{"formula": "stishovite (SiO2)", "sg": "P42/mnm", "xc": "PBEsol", "unit cell volume [Å³]": 47.38, "number of atoms in the cell": 6, "volume per atom [Å³]": 7.897}